Simulation summary

Crystal  Space group  System  Method  Result
Ba₃Nb₄O₁₂  Im-3m  spin-orbit: if heavy  phonons alone in r2SCAN, at 300 K  ρph(300 K) from r2SCAN with any SOC correction 18.99 μΩ-cm; electron MFP at room temperature (r²SCAN, incl. SOC correction if any) 12.5 nm
ScZr3Pd4Pt8  I4/mmm  spin-orbit: if heavy  the Boltzmann equation for a metal (on r2SCAN's electron-phonon coupling, with PBEsol's spin-orbit correction)  ρph(300 K) from r2SCAN with any SOC correction 7.63 μΩ-cm; minimum over directions of the phonon-limited resistivity ρ at room temperature (r2SCAN, with SOC correction if any) 7.14 μΩ-cm; maximum-to-minimum directional resistivity ratio from r2SCAN with any spin-orbit coupling correction 1.24; electronic mean free path ℓ at room temperature 58.1 nm; electron Drude lifetime τD at room temperature from r2SCAN, with spin–orbit correction if any 63.9 fs; r2SCAN resistivity of a square wire of width 8 nm at room temperature, including any spin-orbit correction 24.4 μΩ-cm